Computed values

formula & space group & functional & remark & result \\
\hline
Co$_2$NiCu$_3$Zn$_3$Al$_3$ & Cmm2, orthorhombic & PBEsol & another spin order may be lower & magnetic moment 1.04 μB/formula unit \\
Li$_3$SbSe$_4$ & Pmn2$_1$, orthorhombic & r2SCAN+rVV10 & - & total spin moment per formula unit 0.00 μB \\
lithium ruthenium bromide Li$_2$RuBr$_6$ & R$\bar{3}$, rhombohedral & HSE06 & another spin order may be lower & magnetic moment per formula unit 2.00 μB \\
scandium bismuth selenide Sc$_5$Bi$_4$Se & I4/m, tetragonal & r2SCAN+rVV10 & - & total spin moment 0.00 μB per formula unit \\
TlFe(SeO$_4$)$_2$ & P321, trigonal & r²SCAN & - & total magnetic moment per formula unit 5.00 μB \\
Sr5Ca4 & I4/mmm & r²SCAN & - & net magnetic moment 0.84 μB per formula unit \\
cobalt nickel boride CoNi$_7$B$_8$ & Cmm2, orthorhombic & r²SCAN & - & net magnetic moment per f.u. 0.00 μ_B \\
silver cobalt oxide AgCoO$_2$ & P4/mmm, tetragonal & PBE & not the ground state & magnetic moment per formula unit 3.10 μB \\
VInPF6 & P3 & r²SCAN & another spin order may be lower & total spin moment per formula unit 3.00 μB \\
Ge$_2$O$_3$ & R$\bar{3}$, rhombohedral & rev-vdW-DF2 & - & net magnetic moment per f.u. 0.00 μ_B \\
potassium cobalt fluoride K$_3$CoF$_6$ & Fm$\bar{3}$m, cubic & r2SCAN+U & - & magnetic moment 0.00 μB/formula unit \\
KTiCl3 & Pnma & r²SCAN & - & total magnetic moment 0.00 μB per formula unit \\
calcite-type FeBO$_3$ & - & r2SCAN+U & - & magnetic moment 0.00 μB/formula unit \\
tungsten boride WB$_4$ & P6$_3$/mmc, hexagonal & r2SCAN+rVV10 & - & total magnetic moment 0.00 μB/formula unit \\
SBr$_2$ & I$\bar{4}$2d, tetragonal & r2SCAN+D4 & - & magnetic moment 0.00 μB/formula unit \\
thallium aluminum titanium oxide TlAlTi$_2$O$_6$ & Cmcm, orthorhombic & r2SCAN+rVV10 & - & net moment 0.00 μB/formula unit \\
MoAl2 & Fm-3m & PBE & doubtful; another spin order may be lower & net moment 1.15 μB/formula unit \\
iridium silicide Ir$_4$Si$_5$ & P2$_1$/m, monoclinic & r²SCAN & - & net moment 0.00 μB/formula unit \\
Nb$_5$B$_2$HSe & I4/mcm, tetragonal & r²SCAN & - & net moment per formula unit 0.00 μB \\
CsKPt3Se4 & Cmme & r2SCAN+rVV10 & - & total magnetic moment 0.00 μB per formula unit \\
calcium copper fluoride CaCuF$_4$ & P2$_1$/c, monoclinic & HSE06 & another spin order may be lower & magnetic moment 1.00 μB per formula unit \\
calcium magnesium oxide CaMgO$_2$ & P2/m, monoclinic & r²SCAN & - & net moment 0.00 μB/formula unit \\
In$_5$RhTe$_3$O$_{18}$ & C2, monoclinic & r2SCAN+rVV10 & - & magnetic moment per formula unit 0.00 μB \\
Li2Pt3S4 & Immm & r2SCAN+rVV10 & - & total spin moment 0.00 μB/formula unit \\